Computed values

[DFT (r2SCAN)] LaPdSn4 (space group Cmcm): orbital-resolved DOS at E_F for La 5d (eV⁻¹ per La atom) = 0.49, orbital-resolved DOS at E_F for La 4f (eV⁻¹ per La atom) = 0.16, orbital-resolved DOS at E_F for Pd 4d (eV⁻¹ per Pd atom) = 0.20, orbital-resolved DOS at E_F for Sn 5s (eV⁻¹ per Sn atom) = 0.073, orbital-resolved DOS at E_F for Sn 5p (eV⁻¹ per Sn atom) = 0.38
[DFT (r2SCAN)] BiHfGe₂O₈ (space group I4̄m2): orbital-resolved DOS at E_F for Bi 6s (eV⁻¹ per Bi atom) = 0.62, orbital-resolved DOS at E_F for Bi 6p (eV⁻¹ per Bi atom) = 0.015, orbital-resolved DOS at E_F for Hf 5d (eV⁻¹ per Hf atom) = 0.015, orbital-resolved DOS at E_F for Ge 4s (eV⁻¹ per Ge atom) = 0.006, orbital-resolved DOS at E_F for Ge 4p (eV⁻¹ per Ge atom) = 0.011, orbital-resolved DOS at E_F for O 2p (eV⁻¹ per O atom) = 0.19
[DFT (r2SCAN)] FePt₅P (space group P4/mmm): orbital-resolved DOS at E_F for Fe 3d (eV⁻¹ per Fe atom) = 0.78, orbital-resolved DOS at E_F for Pt 5d (eV⁻¹ per Pt atom) = 0.16, orbital-resolved DOS at E_F for P 3p (eV⁻¹ per P atom) = 0.086
[DFT (r2SCAN)] MnBe₁₂ (space group I4/mmm): orbital-resolved DOS at E_F for Mn 3d (eV⁻¹ per Mn atom) = 0.68
[DFT (r2SCAN)] Ba₂RhAu (space group Amm2): orbital-resolved DOS at E_F for Ba 5d (eV⁻¹ per Ba atom) = 0.15, orbital-resolved DOS at E_F for Rh 4d (eV⁻¹ per Rh atom) = 0.27, orbital-resolved DOS at E_F for Au 5d (eV⁻¹ per Au atom) = 0.032
[DFT (r2SCAN)] La₆CoNi₂ (space group P2₁/c): orbital-resolved DOS at E_F for La 5d (eV⁻¹ per La atom) = 1.03, orbital-resolved DOS at E_F for La 4f (eV⁻¹ per La atom) = 0.095, orbital-resolved DOS at E_F for Co 3d (eV⁻¹ per Co atom) = 0.39, orbital-resolved DOS at E_F for Ni 3d (eV⁻¹ per Ni atom) = 0.23
[DFT (r2SCAN)] Sc₂NiGa₃ (space group Cm): orbital-resolved DOS at E_F for Sc 3d (eV⁻¹ per Sc atom) = 0.73, orbital-resolved DOS at E_F for Ni 3d (eV⁻¹ per Ni atom) = 0.40, orbital-resolved DOS at E_F for Ga 4s (eV⁻¹ per Ga atom) = 0.023, orbital-resolved DOS at E_F for Ga 4p (eV⁻¹ per Ga atom) = 0.26
[DFT (r2SCAN)] Au₄Be₃ (space group I4/mmm): orbital-resolved DOS at E_F for Au 5d (eV⁻¹ per Au atom) = 0.081
[DFT (r2SCAN)] NdPdSb (space group P6₃/mmc): orbital-resolved DOS at E_F for Nd 5d (eV⁻¹ per Nd atom) = 0.70, orbital-resolved DOS at E_F for Pd 4d (eV⁻¹ per Pd atom) = 0.098, orbital-resolved DOS at E_F for Sb 5s (eV⁻¹ per Sb atom) = 0.006, orbital-resolved DOS at E_F for Sb 5p (eV⁻¹ per Sb atom) = 0.069
[DFT (r2SCAN)] Ag5Ga7 (space group C2/m): orbital-resolved DOS at E_F for Ag 4d (eV⁻¹ per Ag atom) = 0.061, orbital-resolved DOS at E_F for Ga 4s (eV⁻¹ per Ga atom) = 0.081, orbital-resolved DOS at E_F for Ga 4p (eV⁻¹ per Ga atom) = 0.34
[DFT (r2SCAN)] Ni₅Pt₂GaSi₂ (space group P4/mbm): orbital-resolved DOS at E_F for Ni 3d (eV⁻¹ per Ni atom) = 0.50, orbital-resolved DOS at E_F for Pt 5d (eV⁻¹ per Pt atom) = 0.28, orbital-resolved DOS at E_F for Ga 4s (eV⁻¹ per Ga atom) = 0.017, orbital-resolved DOS at E_F for Ga 4p (eV⁻¹ per Ga atom) = 0.38, orbital-resolved DOS at E_F for Si 3p (eV⁻¹ per Si atom) = 0.27
[DFT (r2SCAN)] Fe4Rh3Ir (space group Pmmm): orbital-resolved DOS at E_F for Fe 3d (eV⁻¹ per Fe atom) = 1.24, orbital-resolved DOS at E_F for Rh 4d (eV⁻¹ per Rh atom) = 0.29, orbital-resolved DOS at E_F for Ir 5d (eV⁻¹ per Ir atom) = 0.21
[r2SCAN+rVV10] La₈Bi₄SbTe₃ (space group R3̄m): orbital-resolved DOS at E_F for Te 5s (eV⁻¹ per Te atom) = 0.003, orbital-resolved DOS at E_F for Te 5p (eV⁻¹ per Te atom) = 0.058
[DFT (r2SCAN)] Ni₂ZrIn (space group Pmma): orbital-resolved DOS at E_F for Ni 3d (eV⁻¹ per Ni atom) = 0.42, orbital-resolved DOS at E_F for Zr 4d (eV⁻¹ per Zr atom) = 0.63, orbital-resolved DOS at E_F for In 5s (eV⁻¹ per In atom) = 0.031, orbital-resolved DOS at E_F for In 5p (eV⁻¹ per In atom) = 0.22
[DFT (r2SCAN)] Nb₃VMo (space group C2/m): orbital-resolved DOS at E_F for Nb 4d (eV⁻¹ per Nb atom) = 0.77, orbital-resolved DOS at E_F for V 3d (eV⁻¹ per V atom) = 1.04, orbital-resolved DOS at E_F for Mo 4d (eV⁻¹ per Mo atom) = 0.53
[DFT (r2SCAN)] YPd₃Si (space group P4mm): orbital-resolved DOS at E_F for Y 4d (eV⁻¹ per Y atom) = 0.71, orbital-resolved DOS at E_F for Pd 4d (eV⁻¹ per Pd atom) = 0.27, orbital-resolved DOS at E_F for Si 3p (eV⁻¹ per Si atom) = 0.52
[DFT (r2SCAN)] Ti₂RhCu (space group P4/mmm): orbital-resolved DOS at E_F for Ti 3d (eV⁻¹ per Ti atom) = 0.87, orbital-resolved DOS at E_F for Rh 4d (eV⁻¹ per Rh atom) = 0.19, orbital-resolved DOS at E_F for Cu 3d (eV⁻¹ per Cu atom) = 0.16
[DFT (r2SCAN)] Y₂CoS (space group Cmcm): orbital-resolved DOS at E_F for Y 4d (eV⁻¹ per Y atom) = 0.42, orbital-resolved DOS at E_F for Co 3d (eV⁻¹ per Co atom) = 0.19, orbital-resolved DOS at E_F for S 3p (eV⁻¹ per S atom) = 0.043
[DFT (r2SCAN)] Sr₃ZnRhO₆ (space group R3̄c): orbital-resolved DOS at E_F for Sr 4d (eV⁻¹ per Sr atom) = 0.044, orbital-resolved DOS at E_F for Zn 3d (eV⁻¹ per Zn atom) = 0.032, orbital-resolved DOS at E_F for Rh 4d (eV⁻¹ per Rh atom) = 2.44, orbital-resolved DOS at E_F for O 2p (eV⁻¹ per O atom) = 0.31
[r2SCAN+rVV10] RbSrSnSe₃ (space group Cmcm): orbital-resolved DOS at E_F for Sr 4d (eV⁻¹ per Sr atom) = 0.010, orbital-resolved DOS at E_F for Sn 5s (eV⁻¹ per Sn atom) = 0.11, orbital-resolved DOS at E_F for Sn 5p (eV⁻¹ per Sn atom) = 0.080, orbital-resolved DOS at E_F for Se 4p (eV⁻¹ per Se atom) = 0.069
[DFT (r2SCAN)] Fe₂Sn₁₃ (space group P1̄): orbital-resolved DOS at E_F for Fe 3d (eV⁻¹ per Fe atom) = 1.04, orbital-resolved DOS at E_F for Sn 5s (eV⁻¹ per Sn atom) = 0.050, orbital-resolved DOS at E_F for Sn 5p (eV⁻¹ per Sn atom) = 0.28
[DFT (r2SCAN)] Ba2PdAu4Ge3 (space group P-4m2): orbital-resolved DOS at E_F for Ba 5d (eV⁻¹ per Ba atom) = 0.47, orbital-resolved DOS at E_F for Pd 4d (eV⁻¹ per Pd atom) = 0.39, orbital-resolved DOS at E_F for Au 5d (eV⁻¹ per Au atom) = 0.14, orbital-resolved DOS at E_F for Ge 4s (eV⁻¹ per Ge atom) = 0.036, orbital-resolved DOS at E_F for Ge 4p (eV⁻¹ per Ge atom) = 0.70
[r2SCAN+rVV10] GdNpSe₄ (space group Imm2): orbital-resolved DOS at E_F for Gd 5d (eV⁻¹ per Gd atom) = 0.066, orbital-resolved DOS at E_F for Gd 4f (eV⁻¹ per Gd atom) = 0.015, orbital-resolved DOS at E_F for Np 6d (eV⁻¹ per Np atom) = 0.12, orbital-resolved DOS at E_F for Np 5f (eV⁻¹ per Np atom) = 2.29, orbital-resolved DOS at E_F for Se 4p (eV⁻¹ per Se atom) = 0.18
[DFT (r2SCAN)] Zr₃FeSi₃ (space group C2/m): orbital-resolved DOS at E_F for Zr 4d (eV⁻¹ per Zr atom) = 0.54, orbital-resolved DOS at E_F for Fe 3d (eV⁻¹ per Fe atom) = 0.82, orbital-resolved DOS at E_F for Si 3p (eV⁻¹ per Si atom) = 0.089